Calculated properties

- BiYK₂S₄ in P2/m, uniaxial ε_[100] = +2.25%, ε_⊥ = 0: r2SCAN+D3(BJ) energy relative to the unstrained cell 3.889 meV/atom, uniaxial stress, positive in tension 2.085 GPa
- VTi₃C₂Si₂ in P3m1: r2SCAN resistivity at 300 K 33.7 μΩ cm
- spinel Rh₂MgO₄, temperature: 300: r2SCAN lattice thermal conductivity in its best direction at 300 K by the Boltzmann equation in r2SCAN 55.92 W/(m K), mean lattice thermal conductivity with one isotope of each element at 300 K by the Boltzmann equation in r2SCAN 56.21 W/(m K), share of the heat-carrying phonons' scattering that is by four-phonon collisions at 300 K by the Boltzmann equation in r2SCAN 2.7 %, free path beyond which half of the heat is carried at 300 K by the Boltzmann equation in r2SCAN 205.7 nm, lattice thermal conductivity along a at 300 K by the Boltzmann equation in r2SCAN 55.92 W/(m K), lattice thermal conductivity along b at 300 K by the Boltzmann equation in r2SCAN 55.92 W/(m K)
- CrB-type scandium monosilicide, (110)-oriented surface, terminated by Sc over Si: r2SCAN tensile surface stress averaged over directions 0.3 N/m
- beta-TeO2 in Pbca: r2SCAN+rVV10 electron mass (along b) 0.71 m_e, electron mass (along a) 0.85 m_e, electron mass (along c) 1.2 m_e
- YInCO in P63mc: MS-B86bl calculated smallest direct gap 1.247 eV
- ReTm₆O₁₂ in R3̄: HSE06 (remark: 4f levels left out) calculated least direct gap 1.63 eV
- C5H7N3O4 in P-1: r2SCAN+rVV10 shifted to the HSE06 gap refractive index at long wavelengths 1.69, electronic permittivity 2.84, refractive index at 589 nm 1.72, birefringence at long wavelengths 0.374, birefringence at 589 nm 0.409, Abbe number 27
- YAgSnSe3 in Cmcm: r2SCAN shifted to the HSE06 gap calculated onset above band gap 0.81 eV, onset of direct absorption at 10 per μm 2.47 eV, direct absorption at 589 nm 0.00 per μm, efficiency of an ideal solar cell 0.5 μm thick by direct absorption 10.1 %
- Zr₃Ca₂O₈ in C2/m, O vacancy, Wyckoff position 4i (0.4, 0, 0.57): DD-RSH-CAM (remark: further charges may be stable) transition level above valence band (+2/+1) 4.62 eV, transition level below conduction band (+2/+1) 2.40 eV, transition level above valence band (+1/0) 5.54 eV, transition level below conduction band (+1/0) 1.47 eV
- OsOF₄ (osmium oxytetrafluoride) in P2₁/c: r2SCAN+rVV10 calculated band gap 1.01 eV
- sphalerite zinc monoselenide: r2SCAN (remark: signs depend on the cell's orientation) second-harmonic coefficient (d14) 23.3 pm/V
- ZnRh₂Ca₃ in R3̄c: r2SCAN states at the Fermi level per eV per atom of its element (Ca 3d) 0.24, states at the Fermi level per eV per atom of its element (Rh 4d) 0.32, states at the Fermi level per eV per atom of its element (Zn 3d) 0.009
- Ga₃Cs in I4̄m2: r2SCAN elastic constant (C11) 85.5 GPa, elastic constant (C12) 6.3 GPa, elastic constant (C13) 11.5 GPa, elastic constant (C33) 92.3 GPa, elastic constant (C44) 31.8 GPa, elastic constant (C66) 18.0 GPa
- C₁₆H₃₂Cl₂Ga₂N₂O₂ in P1̄: HSE06 calculated least direct gap 4.00 eV, calculated band gap with spin-orbit coupling 3.89 eV
- Al₂Re₂W₃Ta₂ in I4/mmm, (001)-oriented surface: r2SCAN+rVV10 surface energy 2.02 J/m²